First-principles data

Calculations on rhombohedral BiFeO3 [R3c, #161] (-1% strain applied along the [0001] axis) with DFT (PBEsol) yield a net spin moment of 0.00 Bohr magnetons per atom. Experiment gives BiFeO3 (perovskite) a saturation moment per atom of 0.01 μB (in a saturating field, 5 K, weak ferromagnetism of canted antiferromagnet, epitaxial film, SQUID magnetometry).
With r2SCAN + SOC, we obtain for holes in KBiSe2 [R-3m] (remark: The undoped crystal's own electrons and holes change the coefficient by 10 μV/K or more up to 10¹⁹ per cm³ at 900 K, and the second set's often at heavier doping and lower temperature too. Those values, of which some even have their sign reversed, hang on the gap, and on giving electrons and holes the same relaxation time. r2SCAN usually makes a gap too narrow. HSE06 gives these bands a gap of 1.17 eV) a 600 K Seebeck coefficient when doped to 1e+18 carriers per cubic centimeter of 812 μV/K, a 600 K Seebeck coefficient when doped to 1e+19 carriers per cubic centimeter of 616 μV/K, a 600 K Seebeck coefficient when doped to 1e+20 carriers per cubic centimeter of 418 μV/K and a 600 K Seebeck coefficient when doped to 1e+21 carriers per cubic centimeter of 219 μV/K.
With r2SCAN+U+rVV10, we obtain for Sr2CuO2(O2) [P-1, #2] an atomic volume of 14.2 Å^3/atom.
Calculations on layered antiperovskite Li7O2Br3 [I4/mmm, #139] with r2SCAN+D4 (remark: without LO-TO splitting) yield a maximum zone-center phonon frequency (no LO-TO splitting) of 600 cm⁻¹.
With DFT (r2SCAN), we obtain for La2RuPdC [P4/mmm, #123] a modulus of elasticity in shear of 32.5 GPa, a Young's modulus of 88.1 GPa, a Poisson's coefficient ν of 0.36, a density ρ of 7.61 g cm⁻³, an incompressibility K of 98.0 GPa and an A^U of 7.7.
With r2SCAN with HSE06 band edges, we obtain for a hydrogen interstitial in double perovskite Ba2ScTaO6 [Fm-3m, #225] (at the chemical potential limit most favorable to the defect) a charge-state +1 formation energy (E_F at the VB maximum) of -1.32 eV and a charge-state -1 formation energy (E_F at the VB maximum) of 6.91 eV.
Calculations on ScZnGa [Imm2] with DFT (r2SCAN) yield a formation energy from the elements of -0.57 eV/atom.
With DFT (r2SCAN), we obtain for KLu(SeO4)2 [R-3, #148] a n(K 3p) per atom summed over filled states of 6.0, a centroid of the occupied K 3p PDOS (E_VBM = 0) of -10.67 eV, a n(Lu 5d) per atom summed over filled states of 1.1, a centroid of the occupied Lu 5d PDOS (E_VBM = 0) of -3.19 eV, a n(Lu 4f) per atom summed over filled states of 14 and a centroid of the occupied Lu 4f PDOS (E_VBM = 0) of -1.54 eV.
With DFT (r2SCAN), we obtain for SmAuPb [P63/mmc, #194] a D(E_F) of 0.41 per eV per atom.
Calculations on CsAgOsBr6 [P312] with hybrid DFT (HSE06) yield a theoretical bandgap energy of 1.27 eV.
Calculations on SiC [P63mc, #186] with DFT (r2SCAN) yield a density ρ of 3.18 g cm⁻³, an energy above the lowest-energy combination of other phases of 45 meV/atom and a crystal binding energy relative to isolated atoms of 6.40 eV/atom. In experiments on SiC (4H, P63mc), the density is 3.16 g/cm³. In experiments on SiC (phase not stated), the cohesive energy is 1190 kJ/mol.
Calculations on Zn2Ga [Cmcm, #63] with DFT (r2SCAN) yield an ε″ (interband, 3 eV) of 8.2 and an ε″ (interband, 5 eV) of 1.3.